First-principles data

| Crystal | Space group | Case | Theory | Remark | Result |
|---|---|---|---|---|---|
| MgZrN2 | I41/amd, No. 141 | N_i, at the chemical potential limit most favorable to the defect | r2SCAN with HSE06 band edges | further charges may be stable | defect formation energy at the valence band maximum (q = +3) 2.36 eV; defect formation energy at the valence band maximum (q = +2) 2.75 eV; defect formation energy at the valence band maximum (q = +1) 3.40 eV; defect formation energy at the valence band maximum (q = 0) 4.21 eV; defect formation energy at the valence band maximum (q = -1) 5.44 eV |
| Mg4Nb2O9 | P-3c1, No. 165 | O_i, at the chemical potential limit most favorable to the defect | r2SCAN with HSE06 band edges | - | defect formation energy at the valence band maximum (q = +3) 0.89 eV; defect formation energy at the valence band maximum (q = +2) 1.23 eV; defect formation energy at the valence band maximum (q = +1) 1.68 eV; defect formation energy at the valence band maximum (q = 0) 2.85 eV; defect formation energy at the valence band maximum (q = -1) 6.13 eV; defect formation energy at the valence band maximum (q = -2) 8.73 eV |
| cubic perovskite CsCaF3 | Pm-3m | La on Ca's site, in the growth that favours it most | r2SCAN with HSE06 band edges | further charges may be stable | defect formation energy at the valence band maximum (q = +1) -6.62 eV |
| zinc-blende ZnTe | - | Zr_Zn, at the chemical potential limit most favorable to the defect | r2SCAN+rVV10 with HSE06 band edges | further charges may be stable | defect formation energy at the valence band maximum (q = -4) 11.89 eV |
| BeZnSn2As4 | I-4 | Al on Sn's site, site 2d at 0 0.5 0.75, in the growth that favours it most | r2SCAN with HSE06 band edges | - | defect formation energy at the valence band maximum (q = 0) 0.44 eV; defect formation energy at the valence band maximum (q = -1) 0.47 eV |
| chalcopyrite MgSiAs2 | I-42d | Al on Si's site, in the growth that favours it most | r2SCAN with HSE06 band edges | further charges may be stable | defect formation energy at the valence band maximum (q = 0) 1.13 eV; defect formation energy at the valence band maximum (q = -1) 1.26 eV |
| BeCN2 | I-4m2, No. 119 | Cu_Be, reservoirs: phases into which the host would decompose | r2SCAN with HSE06 band edges | - | defect formation energy at the valence band maximum (q = +1) 1.55 eV; defect formation energy at the valence band maximum (q = 0) 1.90 eV; defect formation energy at the valence band maximum (q = -1) 3.62 eV |
| Ba2Bi2O7 | Imma | Sn on Bi's site, site 4d at 0.25 0.25 0.75, in equilibrium with the phases into which the crystal would decompose | r2SCAN with HSE06 band edges | - | defect formation energy at the valence band maximum (q = -1) 2.31 eV |
| Nd(SO4)(OH) | P21/c, No. 14 | Cl_O, crystallographic site 4e at (0.24, 0.59, 0.04), synthesis conditions most favoring the defect | r2SCAN with HSE06 band edges | further charges may be stable | defect formation energy at the valence band maximum (q = +1) -1.72 eV; defect formation energy at the valence band maximum (q = -1) 7.28 eV |
| CuInSeS | Cc, No. 9 | V_In, at the chemical potential limit most favorable to the defect | r2SCAN with HSE06 band edges | further charges may be stable | defect formation energy at the valence band maximum (q = +1) 2.24 eV; defect formation energy at the valence band maximum (q = -1) 2.75 eV; defect formation energy at the valence band maximum (q = -2) 3.41 eV; defect formation energy at the valence band maximum (q = -3) 4.05 eV |
| Sr2Zn2As3 | C2/m, No. 12 | V_Zn, 4i site, fractional coordinates 0.46, 0, 0.19, growth regime where this defect forms most readily | r2SCAN with HSE06 band edges | further charges may be stable | defect formation energy at the valence band maximum (q = -2) 1.09 eV |
| PtGeSe | Pca21, No. 29 | Cl_Se, at the chemical potential limit most favorable to the defect | r2SCAN with HSE06 band edges | further charges may be stable | defect formation energy at the valence band maximum (q = +1) -0.07 eV; defect formation energy at the valence band maximum (q = 0) 0.78 eV |